Within PBE, LaCo2Cu3 in P6/mmm is found to have a unit cell volume of 90.18 Å³ and a number of atoms in the cell of 6.

HfWO<sub>5</sub> in #9 was studied in CHGNet 0.3.0+D3(BJ) (machine-learned potential), where its unit cell volume equals 349.7 Å³, its number of formula units Z equals 4 and its volume per atom equals 12.49 Å³.

HfSnW2O10 in Pm was studied in PET-MAD-S 1.6 (machine-learned potential), where its conventional cell volume equals 180.5 Å³ and its number of formula units Z equals 1.

Within r2SCAN, Hf3Pd2Al3 in P-62m is found to have a cell volume of 146.1 Å³ and a number of formula units Z of 1.

Within AM05, HfWN<sub>2</sub> in #164 is found to have a unit cell volume of 42.38 Å³ and a number of formula units Z of 1.

Within PBEsol, YbHg<sub>2</sub> in #191 is found to have a unit cell volume of 70.23 Å³, a number of atoms in the cell of 3 and a volume per atom of 23.41 Å³.

LaGdGeN2O2 in P3m1 was studied in PBEsol, where its unit cell volume equals 118.1 Å³ and its number of atoms in the cell equals 7.

GaNbO<sub>4</sub> in #109 was studied in SevenNet-l3i5 (machine-learned potential), where its unit cell volume equals 273.0 Å³ and its number of formula units Z equals 4.

rock-salt GaN was studied in PBEsol+D3(BJ), where its volume of the unit cell (8 atoms) equals 75.16 Å³.

DyHIBr in #160 was studied in r2SCAN+rVV10, where its unit cell volume (hexagonal axes) equals 289.1 Å³ and its number of atoms in the cell equals 12.

Na<sub>10</sub>SrSn<sub>12</sub> in #217 was studied in r2SCAN+rVV10, where its unit-cell volume (46 atoms) equals 1402 Å³.

Rb<sub>6</sub>Li<sub>2</sub>Ag<sub>4</sub>Bi<sub>3</sub>Sb in #8 was studied in HSE06, where its volume of the unit cell (Z = 2) equals 1185 Å³.

zinc-blende BN was studied in r2SCAN+D3(BJ), where its conventional cell volume (8 atoms) equals 46.67 Å³.

Within r2SCAN, ordered GeAs<sub>0.5</sub>P<sub>0.5</sub> in #109 is found to have a volume of the unit cell (16 atoms) of 305.4 Å³ and a volume per atom of 19.09 Å³.

Within PET-MAD-S 1.6 (machine-learned potential), ordered Si<sub>0.5</sub>Ge<sub>0.375</sub>Sn<sub>0.125</sub> in #160 is found to have a volume of the conventional unit cell (hexagonal axes, 24 atoms) of 547.3 Å³.

Within r2SCAN, AlAsO<sub>3</sub> in #148 is found to have a cell volume (hexagonal axes) of 391.8 Å³ and a number of formula units Z of 6.

Within HSE06, MgZnNi3O8 in R-3m is found to have a cell volume (hexagonal axes) of 409.9 Å³ and a number of formula units Z of 3.

bcc Na was studied in r2SCAN, where its volume of the conventional unit cell equals 75.34 Å³ and its number of atoms in the cell equals 2.

CaPbZrTiO<sub>6</sub> in #6 was studied in PBEsol, where its unit cell volume (10 atoms) equals 133.4 Å³.

PbGeSSe in Pmn21 was studied in PET-OMat-S (machine-learned potential), where its unit cell volume equals 208.6 Å³ and its number of formula units Z equals 2.

PbAt<sub>2</sub> in #166 was studied in r2SCAN+rVV10+SOC, where its volume of the unit cell (hexagonal axes) equals 400.1 Å³ and its number of formula units Z equals 3.

Within LDA, Hf2ZrSe6 in R-3 is found to have a conventional cell volume (hexagonal axes, Z = 3) of 630.2 Å³.

NiZn<sub>3</sub> in #123 was studied in PBEsol, where its unit cell volume (Z = 1) equals 50.82 Å³ and its volume per atom equals 12.71 Å³.

Within HSE06, Ti<sub>6</sub>RuPd in #200 is found to have a cell volume (8 atoms) of 125.4 Å³.

Within r2SCAN+SOC, MgLaScPt2 in F222 is found to have a unit-cell volume (20 atoms) of 437.2 Å³.

Within r2SCAN, alpha-CsPbI<sub>3</sub> in #221 is found to have a cell volume (Z = 1) of 255.8 Å³.

Within PBE, Cu4In7Sn in P-43m is found to have a unit cell volume (Z = 1) of 259.4 Å³.

Within HSE06, Be<sub>4</sub>Te<sub>3</sub>O in #215 is found to have a unit cell volume (Z = 1) of 139.6 Å³.

MgO in #225 was studied in PBEsol, where its volume of the unit cell equals 74.96 Å³, its number of atoms in the cell equals 8 and its volume per atom equals 9.370 Å³.

La<sub>2</sub>Si<sub>2</sub>Te in #166 was studied in HSEsol+SOC, where its volume of the conventional unit cell (hexagonal axes) equals 383.3 Å³, its number of atoms in the cell equals 15 and its volume per atom equals 25.55 Å³.

Ga3P2As in Imm2 was studied in LDA, where its cell volume V (Z = 2) equals 246.0 Å³.

Within PBEsol, anatase (TiO<sub>2</sub>) is found to have a cell volume of 136.2 Å³ and a number of atoms in the cell of 12.